Crystal, Symmetry, Method, Remark, Result
La4N2S2Se, No. 12, PET-OMat-S (machine-learned potential), -, conventional cell volume (18 atoms) 467.7 Å³; volume per atom 25.99 Å³
Ag5Ge, No. 12, DFT-PBEsol, -, unit cell volume 200.4 Å³; number of atoms in the cell 12; volume per atom 16.70 Å³
Li2Fe3(P2O7)2, No. 14, r2SCAN+U, -, volume of the conventional unit cell 514.7 Å³; number of formula units Z 2; volume per atom 11.19 Å³
TiWC2, No. 194, DFT (r2SCAN), -, unit cell volume 80.88 Å³; number of formula units Z 2
SnReS3Te, P3m1, PBE+D3(BJ), -, unit cell volume (6 atoms) 129.9 Å³
Zn3SeTe2, No. 156, Stillinger-Weber (force field), -, unit cell volume 158.8 Å³; number of atoms in the cell 6
CrSnO(BO3), No. 62, DFT (r2SCAN), -, conventional cell volume (Z = 4) 335.2 Å³; volume per atom 11.97 Å³
C12H8N2O5, No. 15, r2SCAN+rVV10, -, volume of the conventional unit cell 1071 Å³; number of formula units Z 4; volume per atom 9.920 Å³
CaAgAsO4, Cmcm, r2SCANh, -, unit cell volume 386.4 Å³; number of atoms in the cell 28
ZnNBr2, No. 10, r2SCAN+D4, -, cell volume V 237.5 Å³; number of formula units Z 2
BaCoSi3O9, P-6c2, DFT (r2SCAN), -, conventional cell volume (28 atoms) 355.9 Å³
Al2TeSCl2, No. 8, r2SCAN+rVV10, -, unit cell volume 333.4 Å³; number of atoms in the cell 12
Sn, No. 12, DFT-PBEsol, -, unit cell volume 581.3 Å³; number of atoms in the cell 16
LaB4C4, P-6m2, DFT-PBEsol, -, unit cell volume (9 atoms) 115.3 Å³
MoWC2, P3m1, DFT (r2SCAN), -, unit cell volume (4 atoms) 50.09 Å³
KNa2Sc3Se6, No. 8, DFT (LDA), -, unit cell volume (Z = 2) 552.6 Å³
w-BN, P63mc, SevenNet-l3i5 (machine-learned potential), -, cell volume 23.86 Å³; number of formula units Z 2; volume per atom 5.965 Å³
Cs2BaSrF6, No. 225, DFT (r2SCAN), -, volume of the conventional unit cell 946.1 Å³; number of formula units Z 4
ordered NiSi0.25Ge0.75, No. 6, DFT-PBE, -, cell volume V 107.9 Å³; number of atoms in the cell 8; volume per atom 13.49 Å³
MgIrNiIn, No. 216, rSCAN, -, cell volume V 243.0 Å³; number of formula units Z 4
Cd2SeTe, No. 156, DFT (r2SCAN), -, conventional cell volume 512.4 Å³; number of formula units Z 4
CaCu5, No. 191, DFT (r2SCAN), -, conventional cell volume 88.47 Å³; number of formula units Z 1
K2LaRuO6, Fm-3m, DFT (r2SCAN), -, unit cell volume 611.6 Å³; number of atoms in the cell 40
KBiSeTe, No. 160, mBEEF, -, unit cell volume (hexagonal axes) 408.4 Å³; number of formula units Z 3
Ni3Ag3Sn2, No. 25, MACE-MPA-0 (machine-learned potential), -, unit-cell volume (8 atoms) 128.9 Å³; volume per atom 16.11 Å³
Ca2LaAlO5, No. 99, DFT (r2SCAN), -, conventional cell volume (Z = 1) 114.5 Å³
Ge8S3Se5, P2/m, DFT (LDA), -, unit cell volume 334.1 Å³; number of formula units Z 1
ordered Y2Co2In0.5Ga0.5, No. 83, hybrid DFT (HSE06), doubtful: it relaxed to a cell whose proportions differ from the given one's by over 8%, volume of the conventional unit cell 209.3 Å³; number of atoms in the cell 10
Sc2CI, No. 194, DFT (r2SCAN), -, unit cell volume 151.0 Å³; number of atoms in the cell 8
CaAgPO4, No. 63, DFT-PBEsol, -, volume of the unit cell 355.2 Å³; number of atoms in the cell 28
Pd2Pt6Si, No. 71, PET-MAD-S 1.6 (machine-learned potential), -, unit cell volume 268.2 Å³; number of atoms in the cell 18; volume per atom 14.90 Å³
MnAs, No. 62, DFT-PBEsol, -, cell volume V (Z = 4) 108.5 Å³